First-principles data

- niobium arsenide (space group P6_3/mmc, #194): r2SCAN zz component of the Nb electric-field-gradient tensor in its principal axis system -2.40 ×10²¹ V/m², niobium electric field gradient (EFG) asymmetry parameter 0.00, absolute value of eQV_zz/h at the niobium nucleus 18.5 MHz, highest Nb NQR frequency 3.09 MHz, zz component of the As electric-field-gradient tensor in its principal axis system -2.23 ×10²¹ V/m², arsenic electric field gradient (EFG) asymmetry parameter 0.00
- Li4ZnH6 (space group Cc, #9): r2SCAN zz component of the Zn electric-field-gradient tensor in its principal axis system 1.43 ×10²¹ V/m², zinc electric field gradient (EFG) asymmetry parameter 0.77, absolute value of eQV_zz/h at the zinc nucleus 4.23 MHz, highest Zn NQR frequency 1.16 MHz